DFT results

Compound; Space group; Theory; Mean distance from the Te site to its 4 nearest neighbours [Å]
Cu4SiGeTe6; Cm; r2SCAN meta-GGA; 2.581